{"compound": "Sr6CdZrB6O18", "space_group": "R-3, rhombohedral", "method": "r2SCAN", "Sr c-axis RMS displacement at 298 K [Å]": 0.090, "rms displacement of Sr perpendicular to c at 298 K [Å]": 0.093, "Cd c-axis RMS displacement at 298 K [Å]": 0.081, "rms displacement of Cd perpendicular to c at 298 K [Å]": 0.086, "Zr c-axis RMS displacement at 298 K [Å]": 0.064, "rms displacement of Zr perpendicular to c at 298 K [Å]": 0.071}